| formula | space group | system | method | remark | result |
|---|---|---|---|---|---|
| K4Y3USe8 | R-3m | - | r²SCAN+rVV10 | - | number of electrons in occupied 3p states per K atom 6.0; occupied K 3p band center relative to the valence band maximum -15.09 eV; number of electrons in occupied 4d states per Y atom 1.7; number of electrons in occupied 6d states per U atom 2.0; number of electrons in occupied 5f states per U atom 3.1; occupied U 5f band center relative to the valence band maximum -0.49 eV |
| tetragonal TiAl(101)/fergusonite GdNbO4(22-1) interface | - | - | r²SCAN+rVV10 | this method failed a lab check: work of separation | work of separation 1.81 J m-2 |
| cubic Mn2VAs | #225 | - | DFT (r2SCAN) | - | unscreened Drude plasma frequency ħω_p 3.70 eV; lowest plasmon energy ħω_pl 19.12 eV; solar absorptivity of the opaque material 41 %; luminous transmittance of a 10 nm thick film 19 %; mean ε2 over 800–2500 nm (interband only, no Drude term) 34 |
| β-NaFeO2-type ZnGeN2 | - | - | AMSET without the carriers' screening of phonons (r²SCAN's bands fitted to HSE06's, with spin-orbit coupling) | - | Fröhlich scattering fraction for holes in the impurity-free crystal at 600 K 94 %; AMSET p-type PF_best/PF_worst at 600 K and the optimal doping for the best axis 1.4; AMSET best-axis power factor S²σ at optimal hole doping at 600 K 13.2 μW/(cm K²); electrical conductivity σ computed with AMSET for 10¹⁹ cm⁻³ hole doping at 600 K 10 S/cm; μ_h (p = 10¹⁹ cm⁻³, 600 K, AMSET) 6 cm²/(V s) |
| tetragonal CaSrSb | #139 | - | r²SCAN+rVV10 | - | mean on-site interatomic force constant (IFC) for Sr 53 N/m; mean on-site interatomic force constant (IFC) for Ca 65 N/m; mean on-site interatomic force constant (IFC) for Sb 65 N/m |
| trigonal Be2MgP2 | #164 | bands: hse06, direction: fastest, kelvin: 300, field: 100, length: 50, alpha: 0.37 | ensemble Monte Carlo (on r²SCAN's valleys corrected by HSE06, with an input set by hand) | with an input chosen by hand, with couplings borrowed from higher states | electron v_d,max 1.77 10⁷ cm/s; E-field to attain 90% of max. electron velocity 84 kV/cm; field E_peak of maximum electron drift velocity 120 kV/cm; drop in electron drift velocity from its peak to its value at twice the peak field 23 %; electron drift velocity at 100 kV/cm 1.72 10⁷ cm/s; average carrier energy for electrons under a 100 kV/cm applied field 0.177 eV |
| monoclinic Ti4RhS8 | #12 | - | DFT (r2SCAN) | - | principal EFG component V_zz at the Rh site 2.63 ×10²¹ V/m²; η of the EFG at Rh 0.77 |
| orthorhombic LiGe2N3 | #36 | p-type conduction | r²SCAN + spin-orbit coupling | - | thermoelectric power at room temperature and a carrier density of 1e+18 cm⁻³ 724 μV/K; thermoelectric power at room temperature and a carrier density of 1e+19 cm⁻³ 527 μV/K; thermoelectric power at room temperature and a carrier density of 1e+20 cm⁻³ 340 μV/K; thermoelectric power at room temperature and a carrier density of 1e+21 cm⁻³ 188 μV/K |